{"formula": "Sr2BiF8", "sg": "Immm", "xc": "r2SCAN", "L* value": 28, "CIE 1976 a* coordinate": 4, "CIELAB yellow-blue coordinate b*": 1, "C*": 4}
{"formula": "Ba1 Mg2 Pt1 Zn1", "sg": "I4mm", "xc": "r2SCAN", "L* value": 84, "CIE 1976 a* coordinate": 0.00, "CIELAB yellow-blue coordinate b*": 9, "C*": 9}